First-principles data

Crystal  Space group  Functional  Remark  Result
Se2SrTe  Pm  r2SCAN + spin-orbit coupling  The undoped crystal's own electrons and holes change the coefficient by 10 μV/K or more up to 10¹⁸ per cm³ at 600 K and up to 10¹⁹ at 900 K, and the second set's often at heavier doping and lower temperature too. Those values, of which some even have their sign reversed, hang on the gap, and on giving electrons and holes the same relaxation time. r2SCAN usually makes a gap too narrow. HSE06 gives these bands a gap of 0.78 eV  electrical conductivity per relaxation time σ/τ of the undoped material at room temperature 0.00011 ×10¹⁸ per Ω m s; electrical conductivity per relaxation time σ/τ of the undoped material at 600 K 0.034 ×10¹⁸ per Ω m s; electrical conductivity per relaxation time σ/τ of the undoped material at 900 K 0.32 ×10¹⁸ per Ω m s
AgZnGaS3  Cm  r2SCAN + spin-orbit coupling  -  electrical conductivity per relaxation time σ/τ of the undoped material at 900 K 0.0031 ×10¹⁸ per Ω m s
Se5Ti  Cmcm  r2SCAN + spin-orbit coupling  The undoped crystal's own electrons and holes change the coefficient by 10 μV/K or more up to 10¹⁹ per cm³ at 300 K, up to 10¹⁹ at 600 K and up to 10²⁰ at 900 K, and the second set's often at heavier doping and lower temperature too. Those values, of which some even have their sign reversed, hang on the gap, and on giving electrons and holes the same relaxation time. r2SCAN usually makes a gap too narrow  undoped electrical conductivity over relaxation time along the a axis at room temperature 2.5 ×10¹⁸ per Ω m s; undoped electrical conductivity over relaxation time along the a axis at 600 K 14 ×10¹⁸ per Ω m s; undoped electrical conductivity over relaxation time along the a axis at 900 K 27 ×10¹⁸ per Ω m s; intrinsic b-axis conductivity per unit relaxation time (σb/τ) at room temperature 0.018 ×10¹⁸ per Ω m s; intrinsic b-axis conductivity per unit relaxation time (σb/τ) at T = 600 K 0.090 ×10¹⁸ per Ω m s; intrinsic b-axis conductivity per unit relaxation time (σb/τ) at T = 900 K 0.20 ×10¹⁸ per Ω m s
defect chalcopyrite HgIn2Se4  -  HSE06 + spin-orbit coupling  -  undoped electrical conductivity over relaxation time along the a axis at 900 K 0.0012 ×10¹⁸ per Ω m s; undoped conductivity σ along lattice vector c divided by scattering time τ at 900 K 0.00091 ×10¹⁸ per Ω m s
Ba3ScTe5  P63/mcm  HSE06 + spin-orbit coupling  -  electrical conductivity per relaxation time σ/τ of the undoped material at room temperature 150 ×10¹⁸ per Ω m s; electrical conductivity per relaxation time σ/τ of the undoped material at 600 K 150 ×10¹⁸ per Ω m s; electrical conductivity per relaxation time σ/τ of the undoped material at 900 K 150 ×10¹⁸ per Ω m s
Ag2BaGeS3Se  Cm  r2SCAN + spin-orbit coupling  The undoped crystal's own electrons and holes change the coefficient by 10 μV/K or more up to 10¹⁸ per cm³ at 900 K, and the second set's often at heavier doping and lower temperature too. Those values hang on the gap, and on giving electrons and holes the same relaxation time. r2SCAN usually makes a gap too narrow. HSE06 gives these bands a gap of 1.44 eV  conductivity-to-relaxation-time ratio (undoped, most conductive direction, 600 K) 0.00081 ×10¹⁸ per Ω m s; conductivity-to-relaxation-time ratio (undoped, most conductive direction, 900 K) 0.023 ×10¹⁸ per Ω m s; undoped σ/τ along the second-best conducting axis at 600 K 0.00078 ×10¹⁸ per Ω m s; undoped σ/τ along the second-best conducting axis at 900 K 0.022 ×10¹⁸ per Ω m s; electrical conductivity divided by relaxation time (undoped, third-best conducting axis, 600 K) 0.00045 ×10¹⁸ per Ω m s; electrical conductivity divided by relaxation time (undoped, third-best conducting axis, 900 K) 0.013 ×10¹⁸ per Ω m s
SrIr2P2  P3221  r2SCAN + spin-orbit coupling  The undoped crystal's own electrons and holes change the coefficient by 10 μV/K or more up to 10¹⁸ per cm³ at 300 K, up to 10²⁰ at 600 K and up to 10²⁰ at 900 K, and the second set's often at heavier doping and lower temperature too. Those values, of which some even have their sign reversed, hang on the gap, and on giving electrons and holes the same relaxation time. r2SCAN usually makes a gap too narrow. HSE06 gives these bands a gap of 0.51 eV  undoped electrical conductivity over relaxation time along the a axis at room temperature 0.021 ×10¹⁸ per Ω m s; undoped electrical conductivity over relaxation time along the a axis at 600 K 0.81 ×10¹⁸ per Ω m s; undoped electrical conductivity over relaxation time along the a axis at 900 K 3.2 ×10¹⁸ per Ω m s; undoped conductivity σ along lattice vector c divided by scattering time τ at room temperature 0.034 ×10¹⁸ per Ω m s; undoped conductivity σ along lattice vector c divided by scattering time τ at 600 K 1.4 ×10¹⁸ per Ω m s; undoped conductivity σ along lattice vector c divided by scattering time τ at 900 K 5.5 ×10¹⁸ per Ω m s
ordered Bi2Te1.5Se1.5  R3m  HSE06 + spin-orbit coupling  -  electrical conductivity per relaxation time σ/τ of the undoped material at room temperature 0.076 ×10¹⁸ per Ω m s; electrical conductivity per relaxation time σ/τ of the undoped material at 600 K 0.80 ×10¹⁸ per Ω m s; electrical conductivity per relaxation time σ/τ of the undoped material at 900 K 2.1 ×10¹⁸ per Ω m s
HoS2Tl  R-3m  r2SCAN + spin-orbit coupling  -  undoped electrical conductivity over relaxation time along the a axis at 900 K 0.00032 ×10¹⁸ per Ω m s; undoped conductivity σ along lattice vector c divided by scattering time τ at 900 K 0.00072 ×10¹⁸ per Ω m s
Bi2Ge3S6  C2/m  r2SCAN + spin-orbit coupling  The undoped crystal's own electrons and holes change the coefficient by 10 μV/K or more up to 10¹⁸ per cm³ at 300 K, up to 10¹⁹ at 600 K and up to 10²⁰ at 900 K, and the second set's often at heavier doping and lower temperature too. Those values, of which some even have their sign reversed, hang on the gap, and on giving electrons and holes the same relaxation time. r2SCAN usually makes a gap too narrow. HSE06 gives these bands a gap of 0.38 eV  electrical conductivity per relaxation time σ/τ of the undoped material at room temperature 0.049 ×10¹⁸ per Ω m s; electrical conductivity per relaxation time σ/τ of the undoped material at 600 K 0.56 ×10¹⁸ per Ω m s; electrical conductivity per relaxation time σ/τ of the undoped material at 900 K 1.6 ×10¹⁸ per Ω m s
HgSnSe  P3m1  r2SCAN + spin-orbit coupling  The undoped crystal's own electrons and holes change the coefficient by 10 μV/K or more up to 10²⁰ per cm³ at 300 K, up to 10²¹ at 600 K and up to 10²¹ at 900 K, and the second set's often at heavier doping and lower temperature too. Those values, of which some even have their sign reversed, hang on the overlap, and on giving electrons and holes the same relaxation time. r2SCAN can close a real gap. HSE06 gives these bands no gap  undoped electrical conductivity over relaxation time along the a axis at room temperature 50 ×10¹⁸ per Ω m s; undoped electrical conductivity over relaxation time along the a axis at 600 K 57 ×10¹⁸ per Ω m s; undoped electrical conductivity over relaxation time along the a axis at 900 K 67 ×10¹⁸ per Ω m s; undoped conductivity σ along lattice vector c divided by scattering time τ at room temperature 66 ×10¹⁸ per Ω m s; undoped conductivity σ along lattice vector c divided by scattering time τ at 600 K 75 ×10¹⁸ per Ω m s; undoped conductivity σ along lattice vector c divided by scattering time τ at 900 K 87 ×10¹⁸ per Ω m s
MgSiSr  Pnma  HSE06 + spin-orbit coupling  -  undoped electrical conductivity over relaxation time along the a axis at room temperature 0.0015 ×10¹⁸ per Ω m s; undoped electrical conductivity over relaxation time along the a axis at 600 K 0.11 ×10¹⁸ per Ω m s; undoped electrical conductivity over relaxation time along the a axis at 900 K 0.64 ×10¹⁸ per Ω m s; intrinsic b-axis conductivity per unit relaxation time (σb/τ) at room temperature 0.0033 ×10¹⁸ per Ω m s; intrinsic b-axis conductivity per unit relaxation time (σb/τ) at T = 600 K 0.30 ×10¹⁸ per Ω m s; intrinsic b-axis conductivity per unit relaxation time (σb/τ) at T = 900 K 1.7 ×10¹⁸ per Ω m s
AgLaOTe  P4/nmm  r2SCAN + spin-orbit coupling  -  undoped electrical conductivity over relaxation time along the a axis at 900 K 0.00020 ×10¹⁸ per Ω m s; undoped conductivity σ along lattice vector c divided by scattering time τ at 900 K 0.00011 ×10¹⁸ per Ω m s
Bi2FO4Y  P4/mmm  r2SCAN + spin-orbit coupling  -  undoped electrical conductivity over relaxation time along the a axis at 900 K 0.00058 ×10¹⁸ per Ω m s; undoped conductivity σ along lattice vector c divided by scattering time τ at 900 K 0.00063 ×10¹⁸ per Ω m s
Ag2BaSSiTe3  Cm  HSE06 + spin-orbit coupling  -  electrical conductivity per relaxation time σ/τ of the undoped material at 600 K 1.1e-05 ×10¹⁸ per Ω m s; electrical conductivity per relaxation time σ/τ of the undoped material at 900 K 0.0014 ×10¹⁸ per Ω m s
chalcopyrite Sb2SiZn  -  HSE06 + spin-orbit coupling  -  undoped electrical conductivity over relaxation time along the a axis at 600 K 0.00031 ×10¹⁸ per Ω m s; undoped electrical conductivity over relaxation time along the a axis at 900 K 0.018 ×10¹⁸ per Ω m s; undoped conductivity σ along lattice vector c divided by scattering time τ at 600 K 0.00034 ×10¹⁸ per Ω m s; undoped conductivity σ along lattice vector c divided by scattering time τ at 900 K 0.019 ×10¹⁸ per Ω m s
Ba5Sb2O2  P4/mmm  r2SCAN + spin-orbit coupling  The undoped crystal's own electrons and holes change the coefficient by 10 μV/K or more up to 10¹⁸ per cm³ at 600 K and up to 10¹⁹ at 900 K, and the second set's often at heavier doping and lower temperature too. Those values hang on the gap, and on giving electrons and holes the same relaxation time. r2SCAN usually makes a gap too narrow. HSE06 gives these bands a gap of 0.68 eV  undoped electrical conductivity over relaxation time along the a axis at room temperature 0.00011 ×10¹⁸ per Ω m s; undoped electrical conductivity over relaxation time along the a axis at 600 K 0.025 ×10¹⁸ per Ω m s; undoped electrical conductivity over relaxation time along the a axis at 900 K 0.19 ×10¹⁸ per Ω m s; undoped conductivity σ along lattice vector c divided by scattering time τ at room temperature 0.00013 ×10¹⁸ per Ω m s; undoped conductivity σ along lattice vector c divided by scattering time τ at 600 K 0.032 ×10¹⁸ per Ω m s; undoped conductivity σ along lattice vector c divided by scattering time τ at 900 K 0.27 ×10¹⁸ per Ω m s
Se4Te3  C2/m  r2SCAN + spin-orbit coupling  The undoped crystal's own electrons and holes change the coefficient by 10 μV/K or more up to 10²¹ per cm³ at 300 K, up to 10²¹ at 600 K and up to 10²¹ at 900 K, and the second set's often at heavier doping and lower temperature too. Those values, of which some even have their sign reversed, hang on the overlap, and on giving electrons and holes the same relaxation time. r2SCAN can close a real gap. HSE06 gives these bands no gap  electrical conductivity per relaxation time σ/τ of the undoped material at room temperature 86 ×10¹⁸ per Ω m s; electrical conductivity per relaxation time σ/τ of the undoped material at 600 K 83 ×10¹⁸ per Ω m s; electrical conductivity per relaxation time σ/τ of the undoped material at 900 K 80 ×10¹⁸ per Ω m s
NdZnAsO  P4/nmm  HSE06  -  electrical conductivity per relaxation time σ/τ of the undoped material at 900 K 0.00054 ×10¹⁸ per Ω m s
Ag6F8Sr  R-3  r2SCAN + spin-orbit coupling  The undoped crystal's own electrons and holes change the coefficient by 10 μV/K or more up to 10¹⁸ per cm³ at 600 K and up to 10¹⁹ at 900 K, and the second set's often at heavier doping and lower temperature too. Those values, of which some even have their sign reversed, hang on the gap, and on giving electrons and holes the same relaxation time. r2SCAN usually makes a gap too narrow. HSE06 gives these bands a gap of 2.39 eV; The holes are so heavy that they may hop rather than move in bands, which the calculation assumes  electrical conductivity per relaxation time σ/τ of the undoped material at 900 K 0.021 ×10¹⁸ per Ω m s
AlGeTe  R-3m  HSE06 + spin-orbit coupling  -  electrical conductivity per relaxation time σ/τ of the undoped material at 600 K 3e-05 ×10¹⁸ per Ω m s; electrical conductivity per relaxation time σ/τ of the undoped material at 900 K 0.0031 ×10¹⁸ per Ω m s
Se7Sn5  C2/m  HSE06 + spin-orbit coupling  -  conductivity-to-relaxation-time ratio (undoped, most conductive direction, 300 K) 100 ×10¹⁸ per Ω m s; conductivity-to-relaxation-time ratio (undoped, most conductive direction, 600 K) 120 ×10¹⁸ per Ω m s; conductivity-to-relaxation-time ratio (undoped, most conductive direction, 900 K) 130 ×10¹⁸ per Ω m s
Bi2Se2Te  R3m  r2SCAN + spin-orbit coupling  The undoped crystal's own electrons and holes change the coefficient by 10 μV/K or more up to 10¹⁸ per cm³ at 300 K, up to 10¹⁹ at 600 K and up to 10²⁰ at 900 K, and the second set's often at heavier doping and lower temperature too. Those values, of which some even have their sign reversed, hang on the gap, and on giving electrons and holes the same relaxation time. r2SCAN usually makes a gap too narrow. HSE06 gives these bands a gap of 0.05 eV  undoped electrical conductivity over relaxation time along the a axis at room temperature 0.30 ×10¹⁸ per Ω m s; undoped electrical conductivity over relaxation time along the a axis at 600 K 1.7 ×10¹⁸ per Ω m s; undoped electrical conductivity over relaxation time along the a axis at 900 K 4.4 ×10¹⁸ per Ω m s; undoped conductivity σ along lattice vector c divided by scattering time τ at room temperature 0.078 ×10¹⁸ per Ω m s; undoped conductivity σ along lattice vector c divided by scattering time τ at 600 K 0.43 ×10¹⁸ per Ω m s; undoped conductivity σ along lattice vector c divided by scattering time τ at 900 K 1.1 ×10¹⁸ per Ω m s
Rh3Si2Y  P6/mmm  r2SCAN + spin-orbit coupling  The undoped crystal's own electrons and holes change the coefficient by 10 μV/K or more up to 10²¹ per cm³ at 300 K, up to 10²¹ at 600 K and up to 10²¹ at 900 K, and the second set's often at heavier doping and lower temperature too. Those values, of which some even have their sign reversed, hang on the overlap, and on giving electrons and holes the same relaxation time. HSE06 gives these bands no gap  undoped electrical conductivity over relaxation time along the a axis at room temperature 170 ×10¹⁸ per Ω m s; undoped electrical conductivity over relaxation time along the a axis at 600 K 170 ×10¹⁸ per Ω m s; undoped electrical conductivity over relaxation time along the a axis at 900 K 170 ×10¹⁸ per Ω m s; undoped conductivity σ along lattice vector c divided by scattering time τ at room temperature 1200 ×10¹⁸ per Ω m s; undoped conductivity σ along lattice vector c divided by scattering time τ at 600 K 1300 ×10¹⁸ per Ω m s; undoped conductivity σ along lattice vector c divided by scattering time τ at 900 K 1300 ×10¹⁸ per Ω m s